DFT results

DFT-r2SCAN run on orthorhombic MgZnAl in Amm2, no. 38 finished: magnetic moment per atom = 0.00 μB per atom
DFT-r2SCAN run on CaCo12B6 in R-3m finished: magnetic moment per atom = 0.54 μB per atom
r2SCAN+rVV10 run on orthorhombic Yb2LuCuSe4 in Cmc21, no. 36 finished: magnetic moment per atom = 0.00 μB per atom
DFT-PBE run on orthorhombic Mn2NiP6 in Pnnm, no. 58 finished: magnetic moment per atom = 0.00 μB per atom
DFT-r2SCAN run on tetragonal Hf2CoGa8 in P4/mmm, no. 123 finished: magnetic moment per atom = 0.00 μB per atom
r2SCAN+rVV10 run on rhombohedral NaSn2Sb2 in R-3m, no. 166 finished: magnetic moment per atom = 0.00 μB per atom
DFT-PBEsol run on tetragonal BaMn2Sb2(101) surface in I4/mmm, no. 139, 8.4 Å film (remark: not the ground state) finished: magnetic moment per atom = 0.83 μB per atom
r2SCAN+rVV10 run on tetragonal ordered Na0.5Li0.5Cl in I41/amd, no. 141 finished: magnetic moment per atom = 0.00 μB per atom
DFT-r2SCAN run on Y5S4 in R-3m finished: magnetic moment per atom = 0.00 μB per atom
DFT-r2SCAN run on hexagonal Ti3V3Si2B in P-62m, no. 189 finished: magnetic moment per atom = 0.00 μB per atom
DFT-r2SCAN run on orthorhombic MnGeO4 in Pnc2, no. 30 finished: magnetic moment per atom = 0.00 μB per atom
r2SCAN+rVV10 run on orthorhombic CsP in P212121, no. 19 finished: magnetic moment per atom = 0.00 μB per atom
r2SCAN+D4 run on rhombohedral Li4SeBr2 in R3m, no. 160 finished: magnetic moment per atom = 0.00 μB per atom
r2SCAN+rVV10 run on monoclinic Cs4Zn2TeS3 in Cm, no. 8 finished: magnetic moment per atom = 0.00 μB per atom
r2SCAN+rVV10 run on Lu2ZrSe4 in Cmmm (remark: the magnetic order is undecided) finished: magnetic moment per atom = 0.00 μB per atom
DFT-r2SCAN run on RbFe2SeS2 in Cmcm finished: magnetic moment per atom = 0.00 μB per atom
DFT-r2SCAN run on trigonal BaPbTeO6 in P312, no. 149 finished: magnetic moment per atom = 0.00 μB per atom
r2SCAN+rVV10 run on triclinic Rb2TlSbI6 in P-1, no. 2 finished: magnetic moment per atom = 0.00 μB per atom
r2SCAN+rVV10 run on orthorhombic RbAgSe4 in P212121, no. 19 finished: magnetic moment per atom = 0.00 μB per atom
r2SCAN+U run on monoclinic BaCo2O4 in P21, no. 4 finished: magnetic moment per atom = 0.00 μB per atom
DFT-r2SCAN run on Li2CuSn2 in I41/amd finished: magnetic moment per atom = 0.00 μB per atom
DFT-PBEsol run on cubic potassium hexafluorotantalate (KTaF6) in Fm-3m, no. 225 finished: magnetic moment per atom = 0.00 μB per atom
DFT-PBEsol run on AgZnVO4 in Pc finished: magnetic moment per atom = 0.00 μB per atom
r2SCAN+rVV10 run on tetragonal Cs3Pb2I2Cl5 in I4/mmm, no. 139 finished: magnetic moment per atom = 0.00 μB per atom
HSE06+D3 run on orthorhombic Li2(NH2)Br in Cmm2, no. 35 finished: magnetic moment per atom = 0.00 μB per atom
DFT-HSE06 run on orthorhombic Rb2AgPdCl5 in Cmmm, no. 65 finished: magnetic moment per atom = 0.00 μB per atom
r2SCAN+rVV10 run on NO2Cl in P21 finished: magnetic moment per atom = 0.00 μB per atom
DFT-r2SCAN run on orthorhombic LiCaAl in Pnma, no. 62 finished: magnetic moment per atom = 0.00 μB per atom
DFT-PBE run on cubic Ti2NbMo in F-43m, no. 216 finished: magnetic moment per atom = 0.24 μB per atom
DFT-r2SCAN run on rhombohedral sodium bismuth titanate (NaBiTi2O6) in R-3, no. 148 finished: magnetic moment per atom = 0.00 μB per atom
DFT-r2SCAN run on tetragonal Zr2Ga in I4/mcm, no. 140 finished: magnetic moment per atom = 0.00 μB per atom
DFT-r2SCAN run on Th3HfO8 in I-42m finished: magnetic moment per atom = 0.00 μB per atom